Calculated properties

r2SCAN gives tetragonal AlZnBS4 (I-4) a rms displacement along one axis at 298 K (Zn) of 0.097 Å, a rms displacement along one axis at 298 K (Al) of 0.084 Å, a rms displacement along one axis at 298 K (B) of 0.086 Å and a rms displacement along one axis at 298 K (S) of 0.087 Å.
vdW-DF-cx predicts that tetragonal Sn2Y3Mg (P4/mmm) has a volume of 26 Å³/atom.
HSE06 gives orthorhombic BeLuRbSe3 (Cmcm) a calculated least direct gap of 3.07 eV and a calculated band gap with spin-orbit coupling of 2.88 eV.
HSE06 gives tetragonal Ru3TaGe2 (P4/mmm) a lowest optical phonon at the zone centre (negative if imaginary) of 63.90 cm⁻¹.
MACE-MPA-0 (machine-learned potential) predicts that trigonal CoLiNa2H6 (P-3m1) has a bulk modulus of 32 GPa.
r2SCAN gives monoclinic Al3W2Hf4C3 (C2/c) a nearest neighbours (W–C) of 2.12 Å, a nearest neighbours (Hf–C) of 2.25 Å and a nearest neighbours (Al–Al) of 2.74 Å.
SCAN gives monoclinic Zr2HfSSe5 (Cm) (remark: doubtful: it includes the strain energy of another functional's geometry) an energy of mixing from Zr3SSe5 and Hf3SSe5 in the P31m structure of 0.315 meV/atom.
r2SCAN+U gives Mg14ZnFeO16 (Pmmm) a magnetic moment of 0.0 μB/atom.
r2SCAN gives rhombohedral AlPd2Sr (R-3m) a mean Bader charge (Sr) of 1.39 e, a mean Bader charge (Pd) of -1.44 e and a mean Bader charge (Al) of 1.48 e.
r2SCAN+rVV10 predicts that rhombohedral PuBi3K3S8 (R-3m) has a field gradient Vzz (K) of -1.57 ×10²¹ V/m², a field gradient's asymmetry (K) of 0.26, a quadrupole coupling size (K) of 2.29 MHz, a highest NQR line (K) of 1.16 MHz, a field gradient Vzz (Bi) of 5.11 ×10²¹ V/m² and a field gradient's asymmetry (Bi) of 0.95.
r2SCAN and r2SCAN+rVV10 gives orthorhombic La2SeS2 (Immm) a highest polar longitudinal frequency of 331 cm-1.
r2SCAN shifted to the HSE06 gap gives monoclinic SnZr2Ca3N6 (C2/m) a refractive index at long wavelengths of 2.67, an electronic permittivity of 7.13, a refractive index at 589 nm of 2.91, a birefringence at long wavelengths of 0.194, a birefringence at 589 nm of 0.269 and an onset of direct absorption at 1 per μm of 2.71 eV.